DFT results

zirconium oxide (ZrO₂) (C2/m) by PET-OMat-S (machine-learned potential) → unit cell volume 362.5 Å³, number of formula units Z 8
rutile TiO₂ by PBEsol → unit cell volume (Z = 2) 61.95 Å³
SrBeHf2N4 (Cmcm) by r2SCAN → unit cell volume (Z = 4) 383.4 Å³, volume per atom 11.98 Å³
Zn3HgS2Se2 (R3m) by SevenNet-0 (machine-learned potential) → unit cell volume (hexagonal axes) 565.1 Å³, number of formula units Z 3, volume per atom 23.54 Å³
MgLa2Cu2 (P4/mbm) by PBEsol → unit cell volume (10 atoms) 235.9 Å³, volume per atom 23.59 Å³
strontium titanium oxide (SrTiO₃) (P2₁/m) by r2SCAN → unit cell volume 164.2 Å³, number of atoms in the cell 10, volume per atom 16.42 Å³
Sn₂SiC (P6̄m2) by LDA → unit cell volume 88.34 Å³, number of formula units Z 1
magnesium oxide (MgO) (I4/m) by r2SCAN+U → unit cell volume (16 atoms) 224.8 Å³
CdGePAs (I212121) by PBEsol+D3(BJ) → unit cell volume (16 atoms) 373.1 Å³, volume per atom 23.32 Å³
SnGeSi₅C₃ (Cm) by GFN1-xTB (tight binding) → unit cell volume 313.9 Å³, number of formula units Z 2
SrCoOS (Pmmm) by PBE → unit cell volume (Z = 1) 73.78 Å³
niobium cobalt boride (NbCo₂B₄) (Immm) by HSE06 → unit cell volume (Z = 2) 115.4 Å³
beryllium cadmium mercury sulfide (BeCdHg₃S₅) (R3m) by r2SCAN → unit cell volume (hexagonal axes, 30 atoms) 703.6 Å³
Ag₂GeSiTe₄ (Fmm2) by r2SCAN → unit cell volume 983.9 Å³, number of atoms in the cell 32
lanthanum palladium silicide (La₂PdSi₃) (C2) by HSE06 → unit cell volume (12 atoms) 259.7 Å³, volume per atom 21.64 Å³
Ag2InGaSe4 (I-4) by PBEsol → unit cell volume 412.2 Å³, number of formula units Z 2